## CsCl-type CoSi (Pm-3m)
DFT (r2SCAN) results
cell volume per atom: 10.5 Å³ per atom

## YScIn2N4 (P4mm), -2% uniaxial strain along [001]
DFT (r2SCAN) results
cell volume per atom: 12.8 Å³ per atom

## Mg$_{2}$LiY (P4/mmm, No. 123), 3/3 superlattice
MACE-MPA-0 (machine-learned potential) results
cell volume per atom: 24.3 Å³ per atom

## K$_{3}$Cu$_{3}$As$_{2}$ (R-3m, No. 166)
hybrid DFT (HSE06) results
cell volume per atom: 25.3 Å³ per atom

## ScNi$_{2}$In (P6$_{3}$/mmc, No. 194)
DFT (r2SCAN) results
cell volume per atom: 15.6 Å³ per atom

## FeIr$_{3}$Al$_{2}$ (P4/mmm, No. 123)
DFT (r2SCAN) results
cell volume per atom: 13.5 Å³ per atom

## La$_{8}$Bi$_{3}$AsTe$_{4}$ (R-3m, No. 166)
r2SCAN+rVV10 results
cell volume per atom: 34.2 Å³ per atom

## Y$_{4}$C$_{3}$ (I-43d, No. 220), at 1.5 GPa
DFT (r2SCAN) results
cell volume per atom: 17.2 Å³ per atom

## Ta$_{4}$VW (Pmmm, No. 47), 2/2 superlattice
hybrid DFT (HSE06) results
cell volume per atom: 16.9 Å³ per atom

## B$_{5}$P$_{2}$AsBi$_{2}$ (C2, No. 5), at 20 GPa
DFT (r2SCAN) results
cell volume per atom: 13.3 Å³ per atom

## Mg$_{3}$MoO$_{6}$ (R-3, No. 148)
DFT (r2SCAN) results
cell volume per atom: 10.8 Å³ per atom

## Mn$_{16}$GeC$_{4}$ (C2/m, No. 12)
DFT (r2SCAN) results
cell volume per atom: 11.6 Å³ per atom